Calculated properties

Task: estimate the r2SCAN+rVV10 result for CrAt2 (C2/m).
Answer: electron effective mass along [010] 0.73 m0, electron mass 6° off the [101] direction 0.93 m0 and electron mass 6° off the [10−1] direction 1.4 m0

Task: estimate the r²SCAN result for Ag2O7Se2 (P-1).
Answer: Se–O nearest-neighbor distance 1.62 Å and Ag–O nearest-neighbor distance 2.37 Å

Task: estimate the r2SCAN+rVV10 result for Bi2PSr2Y2 (I4/mmm).
Answer: shear modulus 26.0 GPa, Young's modulus of elasticity 65.5 GPa, negative ratio of transverse to axial strain 0.26, mass per unit volume 5.67 g/cc, modulus of hydrostatic compression 45.3 GPa and universal elastic anisotropy index 1.6

Q: What does r²SCAN give for Cu3O3F (P-1)?
A: The energy above hull (E_hull) is 108 meV per atom, the E_coh is 3.85 eV per atom and the mass per unit volume is 5.85 g/cc.

Task: estimate the r²SCAN result for MoPt4Rh4 (P1).
Answer: principal EFG component V_zz at the Mo site -1.19 ×10²¹ V/m², EFG asymmetry parameter η at the Mo site 0.32, absolute value of eQV_zz/h at the molybdenum nucleus 0.635 MHz and highest nuclear quadrupole resonance frequency of molybdenum 0.187 MHz

Task: estimate the HSE06 with spin–orbit coupling result for n-type carriers in β-quartz BeF2.
Answer: Seebeck coefficient (1e+18 cm⁻³ doping, 900 K) -584 μV K⁻¹, Seebeck coefficient (1e+19 cm⁻³ doping, 900 K) -387 μV K⁻¹ and Seebeck coefficient (1e+20 cm⁻³ doping, 900 K) -198 μV K⁻¹

Task: estimate the mBEEF result for Ge2PbSnTe6 (P312) (+1% equibiaxial strain in (0001), other strain components zero).
Answer: D(E) averaged from about 0.2 eV below to about 0.2 eV above E_F 0.261 states/eV per atom

Task: estimate the r2SCAN+rVV10 and r2SCAN result for Mo3S6Se2W (P3m1) (remark: signs depend on the cell's orientation).
Answer: piezoelectric tensor component e15 0.00 C/m², piezoelectric tensor component e22 0.05 C/m², piezoelectric tensor component e31 0.00 C/m² and piezoelectric tensor component e33 0.00 C/m²

Q: What does r2SCAN+rVV10 give for BiLa3Pt (Pnma)?
A: The magnetic moment per atom is 0.00 μB/atom.

Task: estimate the PET-MAD-S 1.6+D3(BJ) (machine-learned potential) result for H2ILa (P-3m1) (under +5.4% shear between [11-20] and [0001]).
Answer: minimum optical phonon frequency ω_min at the Γ point (imaginary modes negative) 31.96 cm^-1

Task: estimate the r2SCAN with spin–orbit coupling result for p-type transport in AgAlCd2Se4 (I-42m).
Answer: Seebeck coefficient (1e+18 cm⁻³ doping, 600 K) 728 μV K⁻¹, Seebeck coefficient (1e+19 cm⁻³ doping, 600 K) 530 μV K⁻¹, Seebeck coefficient (1e+20 cm⁻³ doping, 600 K) 336 μV K⁻¹ and Seebeck coefficient (1e+21 cm⁻³ doping, 600 K) 163 μV K⁻¹

Q: What does r2SCAN+rVV10 give for a tetragonal ZrO2 (001)/MoN (10-10) junction (remark: an idealized interface; this method failed its lab check)?
A: The inverse interfacial capacitance density in the static limit is -1.0 m²/F and the ΔEOT in the static (relaxed-ion) limit is -0.3 Å.

Q: What does GGA-PBEsol give for a (11-20)-oriented CsLa2O4Rb surface (P-6m2) (3.7 Å thick layer)?
A: The surface ionization potential (IP) is 3.02 eV.

Task: estimate the GGA-PBEsol result for Cu2FeIn4 (Fmmm).
Answer: D(E) averaged from about 0.4 eV below to about 0.4 eV above E_F 0.589 states/eV per atom, spin polarisation in the vicinity of the Fermi level -52.11 % and largest on-site spin moment 1.470 μ_B

Task: estimate the optB88-vdW result for AuMn (P4/mmm).
Answer: theoretical band gap 0.00 eV
Experiment gives AuMn (phase not stated) a band gap of 0 eV (metallic, no gap).

Q: What does r2SCAN+U give for Fe4OF7 (Cc)?
A: The energy above hull (E_hull) is 38 meV per atom and the mass per unit volume is 4.32 g/cc.

Task: estimate the r2SCAN+U+rVV10 result for Cs3Hg2MnCl9 (R-3m).
Answer: m_e* (∥ ab) 0.30 m0 and m_e*[001] 1.6 m0

Q: What does HSE03 give for Cs2Hg2Te3 (C2/m) (under +1.5% shear between [100] and [010])?
A: The theoretical band gap is 0.70 eV.

Task: estimate the r2SCAN+SOC result for the (100) surface of HfNb2Sn (P21/m) (8.5 Å film).
Answer: theoretical band gap 0.00 eV

Task: estimate the r²SCAN result for AgInMgRh (F-43m).
Answer: shear modulus 33.8 GPa, Young's modulus of elasticity 92.3 GPa, negative ratio of transverse to axial strain 0.37, mass per unit volume 8.56 g/cc, modulus of hydrostatic compression 116 GPa and universal elastic anisotropy index 5.4

Task: estimate the HSE result for Ge2Ta (P4/nmm) (remark: doubtful: it includes the strain energy of another functional's geometry).
Answer: formation energy from the elements -0.19 eV per atom

Task: estimate the PET-OMat-S (machine-learned potential) result for Ni5Pt (P-6m2) (with the lattice vectors of CoNi5).
Answer: minimum optical phonon frequency ω_min at the Γ point (imaginary modes negative) 52.66 cm^-1

Q: What does r²SCAN give for F5LaSn (C2/c)?
A: The formation energy from the elements is -3.46 eV per atom.

Q: What does r2SCAN+rVV10 give for LiNpPb2Te4 (P2/m)?
A: The b-axis hole effective mass is 0.20 m0, the effective hole mass along a direction tilted 19° from the normal to the b–c plane is 0.37 m0 and the effective mass of holes at 19° to the c-axis is 2.9 m0.

Q: What does r²SCAN give for a (132)-oriented CuDy3O surface (Cmcm)?
A: The surface energy γ is 1.18 J m-2.

Task: estimate the r²SCAN result for AlRu (P2/m).
Answer: D(E) averaged from about 0.2 eV below to about 0.2 eV above E_F 0.492 states/eV per atom, isotropically averaged Drude plasma energy 3.631 eV and (ρλ)_avg over directions 16.16 10⁻¹⁶ Ω m²

Task: estimate the r²SCAN result for B2Ba2ClGdO6 (P2_1/m).
Answer: average spin moment per Gd atom including induced moments 7 μ_B

Q: What does r2SCAN+rVV10 shifted to the HSE06 gap give for Cl8CsPuSr2 (Pmmm)?
A: The refractive index n_a at 589 nm is 1.68, the index of refraction along b at a wavelength of 589 nm is 1.70 and the c-axis refractive index at 589 nm is 1.69.

Q: What does GGA-PBEsol give for CaGaN3Sr2 (P4/mmm) (under +5.4% shear between [110] and [001])?
A: The minimum optical phonon frequency ω_min at the Γ point (imaginary modes negative) is 50.32 cm^-1.

Q: What does mTASK give for Hg4SeS3 (Cmmm) (on the lattice of Pb4SeS3)?
A: The D(E) averaged from about 0.2 eV below to about 0.2 eV above E_F is 0.574 states/eV per atom.

Q: What does r2SCAN with HSE06 band edges give for O at the F position (O_F) in BFN2Sr2 (Pnma) (in the growth limit that most favours this defect) (remark: further charges may be stable)?
A: The midgap formation energy is 0.79 eV.

Task: estimate the r²SCAN result for Ca8CdTl2 (C2/m).
Answer: ρλ along the worst axis 114 ×10⁻¹⁶ Ω m² and spin polarisation of the current 30 %